r²SCAN run on Y2Cr2B3 (C2/m) finished: density of states N(E) averaged over approximately E_F ± 0.2 eV = 0.589 states/eV per atom
HSE06 run on Ca3N2 (P-3m1), -1.2% equibiaxial strain in (10-10) finished: minimum optical phonon frequency ω_min at the Γ point (imaginary modes negative) = 125.2 cm⁻¹
r²SCAN+rVV10 run on KLaSiS4 (P2_1) finished: rms vibrational amplitude of potassium along a single axis at T = 0 K = 0.069 Å, rms vibrational amplitude of lanthanum along a single axis at T = 0 K = 0.040 Å, rms vibrational amplitude of silicon along a single axis at T = 0 K = 0.050 Å, rms vibrational amplitude of sulfur along a single axis at T = 0 K = 0.057 Å
PET-OMat-S (machine-learned potential) run on MgTi (P4/nmm), Zn substituting for Mg, 1 in 18 finished: substitution energy = -0.3 eV
r²SCAN run on ordered Cs0.75Na0.25O2 (I-42m) finished: nearest-neighbour O–O distance = 1.33 Å, Na–O nearest-neighbor distance = 2.30 Å, Cs–O nearest-neighbor distance = 3.04 Å
HSE06 run on Heusler NbCo2Al, Ni-on-Co substitution, 1 of 16 replaced finished: density of states N(E) averaged over approximately E_F ± 0.4 eV = 0.150 states/eV per atom, spin polarization near E_F = 56.67 %, total spin moment m_s of the cell = 17 μ_B, largest local magnetic moment (spin contribution) = 1.509 μ_B
r²SCAN+rVV10 run on Rb3CeSc2Te6 (C2/m) finished: V_zz(Sc) = 0.09 ×10²¹ V/m², EFG asymmetry parameter η at the Sc site = 0.03, size of the Sc NMR quadrupolar coupling C_Q = 0.481 MHz, maximum scandium nuclear quadrupole resonance (NQR) frequency = 0.103 MHz
r²SCAN+U run on Ni2O(SO4) (I41/amd) finished: ratio of bulk to shear moduli (K/G) = 2.20, longitudinal sound velocity = 7.23 km s⁻¹, transverse acoustic velocity = 3.85 km s⁻¹, average sound speed v_avg = 4.30 km s⁻¹, T_Debye = 577 K, minimal lattice thermal conductivity (k_min) = 1.7 W/mK
WC run on Ir4Mn (C2/m) finished: magnetic moment = 0.0 μ_B/atom
r²SCAN run on IrPd4Zn5 (P4/mmm) finished: worst-axis ρ_0λ = 22.5 ×10⁻¹⁶ Ω m²
r²SCAN run on MgNiPdIn (F-43m), (331) surface, no spin finished: surface formation energy = 1.3 J/m^2
r²SCAN run on Sc2TaC2 (C2/c) finished: mass density = 6.73 g/cc, E_compound − E_competing phases = -14 meV atom⁻¹, cohesive energy = 6.97 eV atom⁻¹, density of states at the Fermi level = 0.32 per eV per atom